Calculated properties

compound  symmetry  functional  conventional cell volume [Å³]  number of atoms in the cell
TaMo2N3  P-3m1  PBE+SOC  124.2  12